ordered In0.75Ga0.25Sb (space group #115) by vdW-DF2 → Voigt–Reuss–Hill shear modulus 15.73 GPa, polycrystalline Young's modulus (Hill) 39.91 GPa, C11 51.86 GPa, C12 12.68 GPa, C13 21.45 GPa, C33 43.80 GPa
MgRhSc2 (space group #123) by mBEEF → average volume per atom 20.0 A^3/atom
AgCu (space group P4/mmm), +2% uniaxial strain along [100] by r2SCAN → average DOS within approximately ±0.2 eV of the Fermi level 0.273 states/eV per atom, average Fermi velocity 12.50 10⁵ m/s, E(ε) − E(0) 1.683 meV/atom, longitudinal stress in uniaxial tension (+) or compression (−) 1.732 GPa
AuSr6Zn (space group #139) by r2SCAN → E_coh 2.19 eV per atom, mass density 3.99 g/cm3, SOC-corrected formation energy -0.230 eV per atom
Ag3CaGe (space group #99) by HSE06 → ΔHf -0.17 eV per atom
CdFO2Sb (space group #11) by r²SCAN+D3(BJ) → calculated min. direct gap 2.546 eV
B2GeO6Pb (space group #148) by r2SCAN → ⟨q_Bader⟩(Pb) 1.53 e, ⟨q_Bader⟩(Ge) 2.64 e, ⟨q_Bader⟩(B) 2.42 e, ⟨q_Bader⟩(O) -1.50 e
Pd8Pt2V (space group #12) by r2SCAN → ρλ product along the least favorable axis 13.6 ×10⁻¹⁶ Ω m², current spin polarisation P -18 %
Ag3Au2Mg2Pd5 (space group #8) by r2SCAN → average volume per atom 16.1 A^3/atom
CoPaS4U (space group #2) by r2SCAN → m*h (9° off [11−1]) 2.0 m_0, m*h (8° off [011]) 2.7 m_0, m*h (23° off [1−10]) 5.0 m_0
B3Ni4 (space group #62) by r2SCAN → mean Ni Bader volume 9.2 Å3, mean B Bader volume 6.9 Å3
RhSi(110)/CoSb3(110) by r²SCAN+rVV10 with HSE06 band edges (remark: this method failed a lab check: a barrier's change between two metals on one substrate) → ΦBn 0.697 eV, ΦBp 0.0968 eV
antiperovskite InLa3O (space group #221) by r²SCAN+rVV10 → nearest-neighbour La–O distance 2.53 Å, nearest-neighbour La–In distance 3.58 Å
Ba2O18Te3V4 (space group #15) by r2SCAN → modulus of rigidity (G) 22.5 GPa, E 55.9 GPa, Poisson coefficient 0.24, mass density 4.62 g/cm3, hydrostatic bulk modulus 33.2 GPa, AU 1.1
Sr2MnScO6 (space group Fm-3m) by r²SCAN+U → N_4d(EF) of Sr in states/(eV·Sr atom) 0.032, N_3d(EF) of Mn in states/(eV·Mn atom) 0.005, N_3d(EF) of Sc in states/(eV·Sc atom) 0.009, N_2p(EF) of O in states/(eV·O atom) 0.41
Ca2InZn2 (space group #65) by r2SCAN → shortest Zn–Zn distance 2.58 Å, nearest-neighbour Zn–In distance 2.89 Å, nearest-neighbour Ca–Zn distance 3.09 Å
Nd2SnZn5 (space group #63) by r2SCAN → Nd 5d PDOS per atom integrated over occupied states 2.7, occupied Nd 5d band center relative to the Fermi level -1.98 eV, Zn 3d PDOS per atom integrated over occupied states 10, occupied Zn 3d band center relative to the Fermi level -7.35 eV, Sn 5s PDOS per atom integrated over occupied states 1.5, occupied Sn 5s band center relative to the Fermi level -7.59 eV
Ni12Sn3Te (space group #123) by r2SCAN → imaginary part of the interband dielectric function at 3 eV 9.0, imaginary part of the interband dielectric function at 5 eV 8.9
SrSnS2 (space group P21/c), electrons by HSE06 + spin-orbit coupling → Seebeck coefficient (1e+18 cm⁻³ doping, 600 K) -576 uV/K, Seebeck coefficient (1e+19 cm⁻³ doping, 600 K) -379 uV/K, Seebeck coefficient (1e+20 cm⁻³ doping, 600 K) -193 uV/K, Seebeck coefficient (1e+21 cm⁻³ doping, 600 K) -60 uV/K
AlAs8B3Ga4 (space group #25) by r2SCAN → me* 0.24 m_0
Al3MnRu2Ti3 (space group #189) by r2SCAN → imaginary part of the interband dielectric function at 0.5 eV 26, imaginary part of the interband dielectric function at 0.75 eV 40, imaginary part of the interband dielectric function at 1 eV 29, imaginary part of the interband dielectric function at 1.25 eV 23, imaginary part of the interband dielectric function at 1.5 eV 24, imaginary part of the interband dielectric function at 2 eV 30
AuIrZr2 (space group #123) by r2SCAN → imaginary part of the interband dielectric function at 0.5 eV 85, imaginary part of the interband dielectric function at 0.75 eV 73, imaginary part of the interband dielectric function at 1 eV 50, imaginary part of the interband dielectric function at 1.25 eV 32, imaginary part of the interband dielectric function at 1.5 eV 23, imaginary part of the interband dielectric function at 2 eV 15
tetragonal perovskite strontium molybdate(IV) by PET-MAD-S 1.6 (machine-learned potential) → average volume per atom 12.5 A^3/atom
Cr3Rh7 (space group C2/m) by r2SCAN (remark: not the ground state) → magnetic moment per atom 0.58 Bohr magnetons per atom
La2Pt4Ga3 (space group Cmce) by r2SCAN → real part of the dielectric function at 633 nm -0.98, imaginary part of the dielectric function at 633 nm 16
Hf2N4Si (space group #51) by r2SCAN → average volume per atom 11.6 A^3/atom
C6HfNb2Ta3 (space group #156) by r2SCAN → electron-phonon resistivity at 300 K 30.1 μΩ·cm
platinum monoboride (PtB) (space group #166) by r2SCAN → imaginary part of the interband dielectric function at 0.5 eV 57, imaginary part of the interband dielectric function at 0.75 eV 31, imaginary part of the interband dielectric function at 1 eV 21, imaginary part of the interband dielectric function at 1.25 eV 18, imaginary part of the interband dielectric function at 1.5 eV 17, imaginary part of the interband dielectric function at 2 eV 15
C6Mn22Ni (space group #225) by r2SCAN → nearest-neighbour Mn–C distance 2.07 Å, shortest Mn–Mn distance 2.46 Å, nearest-neighbour Mn–Ni distance 2.54 Å
Al4Rh5Zn (space group #123) by r2SCAN → volume-normalized absorption cross section of a small nanosphere in water (400–700 nm) 17 μm²/μm³, volume-normalized absorption cross section of a small nanosphere in water (700–1350 nm) 6.4 μm²/μm³
C19H12N2O2S (space group P-1) by r²SCAN+rVV10 → N 2p PDOS per atom integrated over occupied states 2.7, occupied N 2p band center relative to the valence band maximum -5.57 eV, S 3p PDOS per atom integrated over occupied states 3.5, occupied S 3p band center relative to the valence band maximum -3.77 eV
CrMnNi6 (space group #123) by r2SCAN (remark: metallic, and in good metals electrons carry most of the heat) → ratio of bulk to shear moduli (K/G) 1.86, longitudinal wave velocity 6.23 km/s, transverse wave speed cT 3.48 km/s, average sound velocity 3.88 km/s, ΘD 518 K, κ_min 1.5 W m⁻¹ K⁻¹